Simulation summary

Ca4O3F2 (C2/m), at 300 K
functional: DFT (r2SCAN)
lattice thermal conductivity: 7.6 W/(m K)
isotopically pure lattice thermal conductivity: 7.7 W/(m K)
lattice thermal conductivity in 100 nm grains: 5.6 W/(m K)
lattice thermal diffusivity: 3.3 mm²/s
isochoric heat capacity: 2.30 MJ/(m³ K)
heat capacity weighted anharmonic linewidth percent of frequency: 1.8

BaCdPF (P4/nmm), at 300 K
functional: DFT (r2SCAN)
lattice thermal conductivity: 4.3 W/(m K)
isotopically pure lattice thermal conductivity: 4.3 W/(m K)
lattice thermal conductivity in 100 nm grains: 2.9 W/(m K)
lattice thermal diffusivity: 2.5 mm²/s
isochoric heat capacity: 1.74 MJ/(m³ K)
heat capacity weighted anharmonic linewidth percent of frequency: 2.1

BiIn2TaO8 (Cmmm), at 300 K
functional: DFT (r2SCAN)
lattice thermal conductivity (a): 12 W/(m K)
lattice thermal conductivity (b): 8.5 W/(m K)
lattice thermal conductivity (c): 16 W/(m K)

La2Fe2O3S2 (I4/mmm), at 300 K
functional: DFT (r2SCAN)
lattice thermal conductivity: 3.8 W/(m K)
isotopically pure lattice thermal conductivity: 3.8 W/(m K)
lattice thermal conductivity in 100 nm grains: 3.0 W/(m K)
lattice thermal diffusivity: 1.7 mm²/s
isochoric heat capacity: 2.25 MJ/(m³ K)
heat capacity weighted anharmonic linewidth percent of frequency: 4.8

Na2Mo2O7 (Cmce), at 300 K
functional: DFT (r2SCAN)
lattice thermal conductivity (a): 2.5 W/(m K)
lattice thermal conductivity (b): 1.2 W/(m K)
lattice thermal conductivity (c): 1.2 W/(m K)

CuAl3As2Se2 (P-4m2), at 600 K
functional: DFT (r2SCAN)
lattice thermal conductivity (a): 5.4 W/(m K)
lattice thermal conductivity (b): 5.4 W/(m K)
lattice thermal conductivity (c): 2.7 W/(m K)

Ba2La3Si3O12F (P6_3/m), at 600 K
functional: DFT (r2SCAN)
lattice thermal conductivity: 1.5 W/(m K)
isotopically pure lattice thermal conductivity: 1.6 W/(m K)
lattice thermal conductivity in 100 nm grains: 1.3 W/(m K)
lattice thermal diffusivity: 0.62 mm²/s
isochoric heat capacity: 2.50 MJ/(m³ K)
heat capacity weighted anharmonic linewidth percent of frequency: 5.4

BaGa2O4 (Cc), at 600 K
functional: DFT (r2SCAN)
lattice thermal conductivity (a): 1.4 W/(m K)
lattice thermal conductivity (b): 1.1 W/(m K)
lattice thermal conductivity (c): 1.7 W/(m K)

InCrO3 (R-3), at 600 K
functional: r2SCAN+U
lattice thermal conductivity: 6.8 W/(m K)
isotopically pure lattice thermal conductivity: 6.8 W/(m K)
lattice thermal conductivity in 100 nm grains: 4.2 W/(m K)
lattice thermal diffusivity: 2.0 mm²/s
isochoric heat capacity: 3.42 MJ/(m³ K)
heat capacity weighted anharmonic linewidth percent of frequency: 2.6

KPaAs2 (R-3m), at 300 K
functional: r2SCAN+rVV10
lattice thermal conductivity (a): 8.3 W/(m K)
lattice thermal conductivity (b): 8.3 W/(m K)
lattice thermal conductivity (c): 1.9 W/(m K)

NiGa2S4 (P-3m1), at 300 K
functional: r2SCAN+rVV10
lattice thermal conductivity (a): 26 W/(m K)
lattice thermal conductivity (b): 26 W/(m K)
lattice thermal conductivity (c): 2.8 W/(m K)

BaLaAgTe3 (Cmcm), at 300 K
functional: r2SCAN+rVV10
lattice thermal conductivity: 1.1 W/(m K)
isotopically pure lattice thermal conductivity: 1.1 W/(m K)
lattice thermal conductivity in 100 nm grains: 0.89 W/(m K)
lattice thermal diffusivity: 0.96 mm²/s
isochoric heat capacity: 1.19 MJ/(m³ K)
heat capacity weighted anharmonic linewidth percent of frequency: 2.5